Calculations on cubic S₈Sc₆Y (#225) with r2SCAN yield an unscreened Drude ħω_p of 4.47 eV, a first (lowest) plasmon energy of 2.20 eV, a photon-energy span of the clear window above the plasmon of 0.75 eV, a plasmonic FOM (−Re ε/Im ε) at 633 nm of 1.3, a solar absorptance αs (opaque) of 42 % and a VLT (10 nm film) of 91 %.
Calculations on tetragonal Ge₃Ni₂Sc (#139) with r2SCAN yield an unscreened Drude ħω_p of 4.30 eV, a smallest principal Drude plasma energy ħω_p of 3.67 eV, a first (lowest) plasmon energy of 16.97 eV, a solar absorptance αs (opaque) of 43 %, a VLT (10 nm film) of 24 % and a hyperbolic window width of 0.00 eV.
With r2SCAN, we obtain for orthorhombic AsIrZr (#44) an unscreened Drude ħω_p of 3.56 eV, a smallest principal Drude plasma energy ħω_p of 3.26 eV, a first (lowest) plasmon energy of 20.68 eV, a solar absorptance αs (opaque) of 49 %, a VLT (10 nm film) of 26 % and a hyperbolic window width of 0.00 eV.
With r2SCAN, we obtain for orthorhombic GeMg₂Ni₂ (#71) an unscreened Drude ħω_p of 5.45 eV, a smallest principal Drude plasma energy ħω_p of 3.23 eV, a first (lowest) plasmon energy of 15.93 eV, a plasmonic FOM (−Re ε/Im ε) at 633 nm of 0.32, a solar absorptance αs (opaque) of 39 % and a VLT (10 nm film) of 37 %.
With r2SCAN, we obtain for FeRhIr (P3m1) an unscreened Drude ħω_p of 5.59 eV, a smallest principal Drude plasma energy ħω_p of 2.96 eV, a plasmonic FOM (−Re ε/Im ε) at 633 nm of 0.54, a solar absorptance αs (opaque) of 25 %, a VLT (10 nm film) of 13 % and a hyperbolic window width of 0.00 eV.
Calculations on hexagonal Sn₆V₆Y (#191) with r2SCAN yield an unscreened Drude ħω_p of 2.03 eV, a smallest principal Drude plasma energy ħω_p of 1.72 eV, a first (lowest) plasmon energy of 16.76 eV, a solar absorptance αs (opaque) of 48 %, a VLT (10 nm film) of 30 % and a hyperbolic window width of 0.00 eV.
Calculations on orthorhombic Mg₅Pd₆Pt (#71) with r2SCAN yield an unscreened Drude ħω_p of 4.97 eV, a smallest principal Drude plasma energy ħω_p of 4.34 eV, a plasmonic FOM (−Re ε/Im ε) at 633 nm of 0.52, a solar absorptance αs (opaque) of 34 %, a VLT (10 nm film) of 28 % and a hyperbolic window width of 0.00 eV.
With r2SCAN, we obtain for MgZnGa (P-6m2) an unscreened Drude ħω_p of 8.32 eV, a smallest principal Drude plasma energy ħω_p of 6.92 eV, a first (lowest) plasmon energy of 2.68 eV, a photon-energy span of the clear window above the plasmon of 0.00 eV, a solar absorptance αs (opaque) of 24 % and a VLT (10 nm film) of 8 %.
Calculations on rhombohedral BaPd₁₂Si₆ (#166) with r2SCAN yield an unscreened Drude ħω_p of 3.14 eV, a smallest principal Drude plasma energy ħω_p of 2.92 eV, a first (lowest) plasmon energy of 16.10 eV, a solar absorptance αs (opaque) of 45 %, a VLT (10 nm film) of 29 % and a hyperbolic window width of 0.00 eV.
Calculations on VFe4Au (F-43m) with r2SCAN yield an unscreened Drude ħω_p of 4.05 eV, a first (lowest) plasmon energy of 11.15 eV, a solar absorptance αs (opaque) of 38 %, a VLT (10 nm film) of 18 % and an average interband contribution to Im(ε) in the 800–2500 nm range of 49.
With r2SCAN, we obtain for rhombohedral P₂SrZr (#160) an unscreened Drude ħω_p of 1.50 eV, a smallest principal Drude plasma energy ħω_p of 1.00 eV, a first (lowest) plasmon energy of 15.58 eV, a solar absorptance αs (opaque) of 60 %, a VLT (10 nm film) of 53 % and a hyperbolic window width of 0.03 eV.
With r2SCAN, we obtain for HfPdCuZn (F-43m) an unscreened Drude ħω_p of 5.04 eV, a first (lowest) plasmon energy of 13.50 eV, a plasmonic FOM (−Re ε/Im ε) at 633 nm of 0.74, a solar absorptance αs (opaque) of 40 %, a VLT (10 nm film) of 53 % and an average interband contribution to Im(ε) in the 800–2500 nm range of 40.
Calculations on orthorhombic LaMgNi₂ (#62) with r2SCAN yield an unscreened Drude ħω_p of 2.60 eV, a smallest principal Drude plasma energy ħω_p of 2.43 eV, a first (lowest) plasmon energy of 11.14 eV, a plasmonic FOM (−Re ε/Im ε) at 633 nm of 0.15, a solar absorptance αs (opaque) of 39 % and a VLT (10 nm film) of 22 %.
With r2SCAN, we obtain for monoclinic NScZr₄ (#15) an unscreened Drude ħω_p of 2.02 eV, a smallest principal Drude plasma energy ħω_p of 1.68 eV, a first (lowest) plasmon energy of 15.63 eV, a solar absorptance αs (opaque) of 44 %, a VLT (10 nm film) of 23 % and a hyperbolic window width of 0.00 eV.
With r2SCAN, we obtain for Y2MgNi (P4/mmm) an unscreened Drude ħω_p of 4.13 eV, a smallest principal Drude plasma energy ħω_p of 3.42 eV, a first (lowest) plasmon energy of 12.02 eV, a plasmonic FOM (−Re ε/Im ε) at 633 nm of 0.12, a solar absorptance αs (opaque) of 41 % and a VLT (10 nm film) of 30 %.
Calculations on hexagonal LiPt (#187) with r2SCAN yield an unscreened Drude ħω_p of 7.03 eV, a smallest principal Drude plasma energy ħω_p of 3.46 eV, a first (lowest) plasmon energy of 10.75 eV, a plasmonic FOM (−Re ε/Im ε) at 633 nm of 1.1 and a solar absorptance αs (opaque) of 37 %.
Calculations on monoclinic AgZr₂ (#12) with r2SCAN yield an unscreened Drude ħω_p of 3.15 eV, a smallest principal Drude plasma energy ħω_p of 2.70 eV, a first (lowest) plasmon energy of 13.73 eV, a plasmonic FOM (−Re ε/Im ε) at 633 nm of 0.01, a solar absorptance αs (opaque) of 40 % and a VLT (10 nm film) of 19 %.
With r2SCAN, we obtain for cubic Hf₆NZr₂ (#225) an unscreened Drude ħω_p of 4.34 eV, a first (lowest) plasmon energy of 17.11 eV, a plasmonic FOM (−Re ε/Im ε) at 633 nm of 0.28, a solar absorptance αs (opaque) of 39 %, a VLT (10 nm film) of 25 % and an average interband contribution to Im(ε) in the 800–2500 nm range of 37.
With r2SCAN, we obtain for rhombohedral PtSrZn₂ (#160) an unscreened Drude ħω_p of 5.32 eV, a smallest principal Drude plasma energy ħω_p of 3.21 eV, a first (lowest) plasmon energy of 10.68 eV, a plasmonic FOM (−Re ε/Im ε) at 633 nm of 1.2, a solar absorptance αs (opaque) of 34 % and a VLT (10 nm film) of 48 %.
Calculations on monoclinic P₆Sc₅Ti (#12) with r2SCAN yield an unscreened Drude ħω_p of 3.44 eV, a smallest principal Drude plasma energy ħω_p of 3.30 eV, a first (lowest) plasmon energy of 18.03 eV, a solar absorptance αs (opaque) of 57 %, a VLT (10 nm film) of 30 % and a hyperbolic window width of 0.00 eV.
Calculations on tetragonal AlFe₆Si (#123) with r2SCAN yield an unscreened Drude ħω_p of 5.73 eV, a smallest principal Drude plasma energy ħω_p of 5.35 eV, a solar absorptance αs (opaque) of 39 %, a VLT (10 nm film) of 25 % and an average interband contribution to Im(ε) in the 800–2500 nm range of 25.
With r2SCAN, we obtain for LaIr (Cmcm) an unscreened Drude ħω_p of 2.13 eV, a smallest principal Drude plasma energy ħω_p of 1.48 eV, a first (lowest) plasmon energy of 10.89 eV, a solar absorptance αs (opaque) of 39 %, a VLT (10 nm film) of 14 % and a hyperbolic window width of 0.00 eV.
Calculations on monoclinic Pd₈Sb₂Ti (#12) with r2SCAN yield an unscreened Drude ħω_p of 3.29 eV, a smallest principal Drude plasma energy ħω_p of 2.58 eV, a solar absorptance αs (opaque) of 39 %, a VLT (10 nm film) of 17 %, a hyperbolic window width of 0.00 eV and an average interband contribution to Im(ε) in the 800–2500 nm range of 44.
With r2SCAN, we obtain for tetragonal GaRh₅Y₂Zn₂ (#127) an unscreened Drude ħω_p of 3.96 eV, a smallest principal Drude plasma energy ħω_p of 3.18 eV, a first (lowest) plasmon energy of 12.24 eV, a plasmonic FOM (−Re ε/Im ε) at 633 nm of 0.25, a solar absorptance αs (opaque) of 41 % and a VLT (10 nm film) of 30 %.